DFT results

monoclinic PbSn3O8 in Pm
functional: r²SCAN
average distance between Pb and its 7 nearest neighbours: 2.227 Å
average distance between Sn and its 7 nearest neighbours: 2.156 Å